Computed values

## MnGa2Al6 [P-62m], P-62m order with 67% unlike pairs
SCAN results
remark: not the ground state; doubtful
near-Fermi-level density of states (DOS, window half-width ≈ 0.4 eV): 0.404 states/eV per atom

## Ca4Zn [I4/mmm]
DFT-HSE06 results
cell volume per atom: 36.2 Å3/atom

## cadmium germanium nitride [I-42d], germanium antisite on the cadmium site
r2SCAN with HSE06 band edges results
remark: further charges may be stable
ε(2+/+) − Ev: 1.96 eV
Ec − ε(2+/+): 0.06 eV
ε(+/0) − Ev: 2.01 eV
Ec − ε(+/0): 0.02 eV

## MgSb3 [Pmm2]
r2SCAN+rVV10 results
ε2 at 0.5 eV excluding the intraband (Drude) term: 31
ε2 at 0.75 eV excluding the intraband (Drude) term: 51
ε2 at 1 eV excluding the intraband (Drude) term: 40
ε2 at 1.25 eV excluding the intraband (Drude) term: 28
ε2 at 1.5 eV excluding the intraband (Drude) term: 22
ε2 at 2 eV excluding the intraband (Drude) term: 24

## C14H28Eu2N4O24 [P-1]
r2SCAN+rVV10 results
elastic modulus c11: 34.6 GPa
elastic modulus c12: 13.1 GPa
elastic modulus c13: 16.3 GPa
elastic modulus c22: 33.2 GPa
elastic modulus c23: 28.2 GPa
elastic modulus c33: 61.1 GPa

## La2AgGa3 [Fmmm]
DFT-r2SCAN results
ε2 at 0.5 eV excluding the intraband (Drude) term: 60
ε2 at 0.75 eV excluding the intraband (Drude) term: 35
ε2 at 1 eV excluding the intraband (Drude) term: 22
ε2 at 1.25 eV excluding the intraband (Drude) term: 23
ε2 at 1.5 eV excluding the intraband (Drude) term: 19
ε2 at 2 eV excluding the intraband (Drude) term: 15

## La5Sn3C [P63/mcm]
DFT-r2SCAN results
electronic density of states N(EF) with SO coupling: 0.79 per eV per atom

## TlPt2S3 [P-3m1], at 300 K
DFT-r2SCAN results
upper cut-off frequency enclosing 50% of the integrated spectral thermal conductivity κ(ω): 49 cm^-1
upper cut-off frequency enclosing 90% of the integrated spectral thermal conductivity κ(ω): 167 cm^-1

## Sr0.35Ca0.65WO4 [I41/a], random solid solution
DFT-HSE06 results
theoretical energy gap: 5.82 eV

## InHf2(PO4)3 [R-3c]
DFT-r2SCAN results
root-mean-square displacement of In along one axis at 298 K: 0.216 Å
root-mean-square displacement of Hf along one axis at 298 K: 0.065 Å
root-mean-square displacement of P along one axis at 298 K: 0.072 Å
root-mean-square displacement of O along one axis at 298 K: 0.117 Å

## orthorhombic perovskite lanthanum indate, (110) surface plane, O (out of LaO) termination above half a layer of O, La (out of LaO) and O
DFT-r2SCAN results
energy of occupied surface states above the valence band maximum: 0.24 eV
onset of empty surface states below the bulk CB edge: 0.32 eV
directionally averaged tensile surface stress: -0.2 N/m

## RbK2H2F [I4/mmm], (110) surface plane, 11.2 Å film
HLE17 results
theoretical Eg^dir: 4.091 eV